DFT results

| Compound | Theory | Remark | Density [g/cm³] |
|---|---|---|---|
| amorphous Si50Na35K15 oxide | r²SCAN+rVV10 | a learned potential made the glass; the cells have voids | 2.37 |